monoclinic ordered Al0.5In1.5SSe2 in Cm, monoclinic, cell parameters taken from AlGa3S2Se4 | LMBJ | calculated Eg: 2.33 eV
reidite (zirconium(IV) silicate) in I41/a, tetragonal, point defect Cl_O | r²SCAN with HSE06 band edges (remark: further charges may be stable) | (+1/0) level relative to the valence band maximum: 4.96 eV | (+1/0) level's depth below the conduction band minimum: 1.02 eV
orthorhombic Mg2OS in Pmmn, orthorhombic, T = 300 K | r²SCAN | lattice thermal conductivity along the a axis: 8.1 W/(m K) | lattice thermal conductivity along the b axis: 12 W/(m K) | lattice part of the thermal conductivity along c: 6.3 W/(m K)
triclinic Cu11O26As6 in P-1, triclinic | r²SCAN+U | ρ_calc: 5.31 g/cc | energy above the convex hull of competing phases: 24 meV/atom
niobium(IV) sulfide, atomically thin sheet, in-plane uniaxial ε = -1%, ⊥ shortest lattice translation | PET-OMat-S (machine-learned potential) (remark: without LO-TO splitting) | top zone-centre optical mode: 385 cm-1
Ca2YPd3 in Cmmm | r²SCAN | unscreened plasma energy of the conduction electrons: 4.92 eV | lowest unscreened intraband plasma energy over electric-field directions: 4.78 eV | lowest plasmon frequency: 9.96 eV | localized surface plasmon resonance quality factor −ε1/ε2 at 633 nm: 1.2 | αs (opaque sample): 34 % | T_lum (film thickness 10 nm): 48 %
monoclinic BaGaP2O8 in C2/m, monoclinic | r²SCAN (remark: has imaginary modes; without LO-TO splitting) | top zone-centre optical mode: 1042 cm-1
trigonal Fe2ZrP2 in P-3m1, trigonal | r²SCAN | ε″ (interband, 0.5 eV): 53 | ε″ (interband, 0.75 eV): 38 | ε″ (interband, 1 eV): 30 | ε″ (interband, 1.25 eV): 26 | ε″ (interband, 1.5 eV): 25 | ε″ (interband, 2 eV): 15
tetragonal ordered Cd0.5Zn0.5SnAs2(001) surface in I-4, tetragonal, a half-occupied layer of As termination above ZnSn and, on the other side, a half-occupied layer of As termination above CdSn | r²SCAN+rVV10 | surface energy γ̄ (mean of top and bottom surfaces): 0.80 J/m² | directionally averaged mean tensile surface stress f: 1.0 N/m
cubic GaCu2Zr in Fm-3m, cubic, -2.25% strain applied along the [111] axis | PBEsol (remark: without LO-TO splitting) | top zone-centre optical mode: 223 cm-1
orthorhombic Sc5Si2Te2 in Cmce, orthorhombic, spin polarisation off | r²SCAN | formation energy per atom: -1.06 eV atom⁻¹
hexagonal Au3Pd2Ca in P6/mmm, hexagonal | r²SCAN | B0: 121 GPa
2H-vanadium(IV) selenide | PET-OMat-S (machine-learned potential) (remark: doubtful: it includes the strain energy of another functional's geometry) | formation energy per atom: -0.70 eV atom⁻¹
trigonal NiAg2Rb3Cl8 in P-3m1, trigonal | r²SCAN+U+rVV10 | average partial charge on rubidium by Bader partitioning: 0.88 e | average partial charge on silver by Bader partitioning: 0.67 e | average partial charge on nickel by Bader partitioning: 1.16 e | average partial charge on chlorine by Bader partitioning: -0.64 e
VWCr3 in Cmcm | r²SCAN | calculated energy gap including spin-orbit interaction: 0.00 eV
BaCrF6 in R-3m, at 12 GPa | CHGNet 0.3.0 (machine-learned potential) (remark: without LO-TO splitting) | top zone-centre optical mode: 555 cm-1
tetragonal RhRb2Br2F4 in I4/mmm, tetragonal | r²SCAN | energy above the convex hull: 44 meV/atom | cohesive energy per atom: 3.45 eV atom⁻¹ | ρ_calc: 4.20 g/cc
rhombohedral TiHf2N2 in R-3m, rhombohedral | r²SCAN | basal-plane ρe-ph at 300 K: 71.60 uOhm cm | c-axis ρe-ph at 300 K: 37.86 uOhm cm | λe-ph: 0.331 | electron mean free path at 300 K: 4.730 nm
YNi2In in P63/mmc | SevenNet-0 (machine-learned potential) | B0: 100 GPa
tetragonal AlRuMnV in P4mm, tetragonal, recoil-free γ-ray resonance absorption by ruthenium-99 | r²SCAN | Ru isomer shift δ (vs. Ru metal): -0.19 mm/s | eQV_zz(Ru): -0.30 mm/s | zz component of the Ru electric-field-gradient tensor in its principal axis system: -3.93 ×10²¹ V/m² | asymmetry parameter of the electric field gradient at Ru: 0.00
amorphous O0.6667Zr0.3333, point defect Pb_Zr | HSE06 (remark: this method missed its lab check; a learned potential made the glass; only 2 of 6 sites gave a value) | site-to-site standard deviation of the vertical transition level (+1 → 0) relative to the valence band maximum: 0.48 eV
tetragonal GaCd2CuTe4(101) surface in I-42m, tetragonal, a half-occupied layer of Cu termination above Te, from the bulk band edges | HSE06 | E_vac − E_VBM: 5.34 eV
rhombohedral silver indium disulfide in R-3m, rhombohedral, T = 300 K | r²SCAN | median mean free path of heat-carrying phonons: 16 nm | median vg (heat carriers): 2.3 km/s | thermal-conductivity-weighted median phonon lifetime: 6.5 ps
cubic IrTiLiSi in F-43m, cubic | r²SCAN | SOC-corrected cohesive energy: 5.23 eV atom⁻¹
CaMgTl2Al in I-4m2 | MACE-MPA-0 (machine-learned potential) | shear modulus (VRH average): 6.49 GPa | E_VRH: 18.38 GPa | single-crystal elastic constant C11: 40.36 GPa | single-crystal elastic constant C12: 38.38 GPa | single-crystal elastic constant C13: 30.15 GPa | single-crystal elastic constant C33: 51.22 GPa
BaZrO3 in R-3c | r²SCAN shifted to the HSE06 gap | energy at which direct absorption first reaches 10 per micrometre: 5.50 eV | absorption coefficient at 589 nm from direct transitions: 0.00 per μm | η_max of an ideal 0.5 μm thick solar cell (direct transitions only): 0.0 %
orthorhombic GaAu3La4 in Pmm2, orthorhombic | r²SCAN | Au–Ga nearest-neighbor distance: 3.02 angstrom | smallest gold–gold separation d_min: 3.08 angstrom | La–Au nearest-neighbor distance: 3.17 angstrom | La–Ga nearest-neighbor distance: 3.19 angstrom
La2Tc2Cl in P63/mmc | r²SCAN+rVV10 | smallest technetium–technetium separation d_min: 2.46 angstrom | La–Tc nearest-neighbor distance: 2.97 angstrom | La–Cl nearest-neighbor distance: 3.24 angstrom
monoclinic LaHTeSe in Pm, monoclinic | r²SCAN | formation energy per atom: -1.25 eV atom⁻¹
tetragonal Sn4CaTe5(001) surface in I4/mmm, tetragonal, SnTe termination above SnTe and CaTe, from the bulk band edges | HSE06 | E_vac − E_VBM: 3.98 eV
rhombohedral MgSrAsI in R-3m, rhombohedral | r²SCAN+rVV10 | formation energy per atom: -1.43 eV atom⁻¹
K3PuO4(OH)2·2H2O in P21/c | r²SCAN | root-mean-square displacement of oxygen atoms along a at 298 K: 0.133 angstrom | rms displacement of O along the b axis at 298 K: 0.142 angstrom | rms vibrational amplitude of oxygen in the c direction at 298 K: 0.129 angstrom | root-mean-square displacement of hydrogen atoms along a at 298 K: 0.170 angstrom | rms displacement of H along the b axis at 298 K: 0.173 angstrom | rms vibrational amplitude of hydrogen in the c direction at 298 K: 0.176 angstrom